compound; symmetry; case; theory; theoretical band gap [eV]; experiment
Ir2GeSb; Pmc21; -; r²SCAN; 0.0; -
TaNb2P3; I41md; -; GGA-PBEsol; 0.0; -
BaGa2Si2O8; C2/c; -; revPBE+D3; 4.2; -
Rb2Li2SeTe; P4mm; -; HSE; 3.1; -
SnS2; P21/c; -; B1WC; 3.0; SnS2 (P-3m1): band gap 2.1 eV (n-type)
CuBSe2; C2/m; -; HSE; 0.0; -
RhPTe; P213; -; HSE; 1.3; -
Pb2TcBr8; C2/m; -; r²SCAN+rVV10; 1.5; -
Ti2Co3NiSi4; C222; -; HISS; 0.0; -
AuScO2; R-3m; -; HSE; 3.0; -
C6H9N3O5; P-1; -; HSE; 4.0; -
Rb2Sc2ZrS6; C2/m; -; HSE; 2.5; -
MoCo2NiAl2; I4mm; -; GGA-PBEsol; 0.0; -
Li11TiAs5; Cm; -; HSE; 1.1; -
NiAg5In4; C2/m; +2.4% biaxial strain in the (001) plane; GGA-PBEsol; 0.0; -
Mg2Mo4NiRh5; I4/mmm; -2% biaxial strain in the (001) plane; GAM; 0.0; -